Q: What does r2SCAN meta-GGA give for B2 ErZn in Pm-3m (remark: metallic, and in good metals electrons carry most of the heat)?
A: The bulk over shear modulus is 1.79, the longitudinal sound speed is 3.71 km/s, the transverse sound speed is 2.10 km/s, the mean sound speed is 2.33 km/s, the Debye temperature is 249 K and the minimum lattice thermal conductivity is 0.57 W/(m K).

Task: estimate the r2SCAN meta-GGA result for Y5BiP4 in No. 166 (remark: metallic, and in good metals electrons carry most of the heat).
Answer: bulk over shear modulus 1.57, longitudinal sound speed 5.39 km/s, transverse sound speed 3.17 km/s, mean sound speed 3.51 km/s, Debye temperature 360 K and minimum lattice thermal conductivity 0.78 W/(m K)